Computed values

Ga3AlP2Sb2 [Cmm2, orthorhombic], neutral Al-site vacancy, 32-atom supercell | LDA | calculated occupied-unoccupied gap: 0.000 eV
RhFeNi2O6 [R3, rhombohedral], neutral antisite Ni on the Rh sublattice, 40-atom supercell | r²SCAN | calculated occupied-unoccupied gap: 0.000 eV
X1-Lu2SiO5, Ce-on-Lu substitution (site 2 of 2), 1 of 8 replaced | HSE | calculated occupied-unoccupied gap: 3.572 eV | total magnetic moment per cell: 1 Bohr magnetons | maximum local spin moment: 0.971 Bohr magnetons
ZnSnPSb [I2_12_12_1, orthorhombic], C-on-P substitution, 1 of 8 replaced | r2SCAN+D3(BJ) | calculated occupied-unoccupied gap: 0.000 eV
ordered Sn0.1875Ge0.4375Si0.375 [R3m, rhombohedral], neutral antisite Si on the Ge sublattice (site 4 of 7), 48-atom supercell | r²SCAN | calculated occupied-unoccupied gap: 0.000 eV
AgIn5S4Se4 [P-42m], As substituting for Se, 1 in 8 | GGA-PBEsol | calculated occupied-unoccupied gap: 0.000 eV
LiFeTi2O6 [R3], neutral O vacancy (site 1 of 2), 40-atom cell | HSE (remark: not the ground state) | calculated occupied-unoccupied gap: 1.535 eV | total magnetic moment per cell: 18 Bohr magnetons | maximum local spin moment: 4.148 Bohr magnetons
KHfO3 [C2/m, monoclinic], neutral O-site vacancy (3-fold site), 40-atom supercell | rev-vdW-DF2 | calculated occupied-unoccupied gap: 1.560 eV
CuZnGaSe3 [Cm], In substituting for Zn, 1 in 6 | GGA-PBEsol | calculated occupied-unoccupied gap: 0.000 eV
InGa5S6 [P3m1, trigonal], Pb-on-In substitution, 1 of 4 replaced | HSE06+D3(BJ) | calculated occupied-unoccupied gap: 0.000 eV
Fr3Cu3As2 [R-3m, rhombohedral], Ge-on-As substitution, 1 of 8 replaced | ωB97X | calculated occupied-unoccupied gap: 4.955 eV | total magnetic moment per cell: 1 Bohr magnetons | maximum local spin moment: 0.236 Bohr magnetons
ErAgW2O8 [C2/m, monoclinic] | HSE | calculated occupied-unoccupied gap: 4.415 eV | maximum local spin moment: 2.960 Bohr magnetons
monoclinic FeAsO4, Ni-on-Fe substitution, 1 of 8 replaced | HSE (remark: not the ground state) | calculated occupied-unoccupied gap: 1.901 eV | maximum local spin moment: 4.101 Bohr magnetons
3R-ScCuO2, Ti-on-Sc substitution, 1 of 13 replaced | HISS | calculated occupied-unoccupied gap: 3.502 eV | total magnetic moment per cell: 1 Bohr magnetons | maximum local spin moment: 0.795 Bohr magnetons
In8P5As2Sb [Amm2, orthorhombic], neutral In-site vacancy (site 2 of 4), 32-atom supercell | HSE | calculated occupied-unoccupied gap: 0.000 eV
Mg2AlTaN4 [Pmn2_1, orthorhombic], C-on-N substitution (site 3 of 3), 1 of 16 replaced | r2SCAN0 | calculated occupied-unoccupied gap: 2.733 eV | total magnetic moment per cell: 1 Bohr magnetons | maximum local spin moment: 0.345 Bohr magnetons
In2GaAl3P6 [P3m1, trigonal], Pb-on-In substitution (site 1 of 2), 1 of 6 replaced | r²SCAN | calculated occupied-unoccupied gap: 0.000 eV
Cu3Nb2O8 [P-1], W substituting for Nb, 1 in 4 | HISS (remark: not the ground state) | calculated occupied-unoccupied gap: 0.000 eV | total magnetic moment per cell: 5 Bohr magnetons | maximum local spin moment: 0.789 Bohr magnetons
LiNbO3-type MgTiO3 [R3c, rhombohedral], Ni-on-Ti substitution, 1 of 8 replaced | GGA-PBEsol | calculated occupied-unoccupied gap: 1.129 eV
In2Al4N3P3 [P3m1, trigonal], Ge-on-Al substitution (site 4 of 4), 1 of 12 replaced | HSE | calculated occupied-unoccupied gap: 0.000 eV
MgHg2Te3 [P3m1, trigonal] | r²SCAN | calculated occupied-unoccupied gap: 0.147 eV
CsVSe3 [C222_1, orthorhombic], neutral Se-site vacancy (next to 2 V), 40-atom supercell | HSE | calculated occupied-unoccupied gap: 0.000 eV
In7GaAs6Sb2 [Pm, monoclinic], neutral O interstitial defect, 32-atom supercell | HSE | calculated occupied-unoccupied gap: 0.179 eV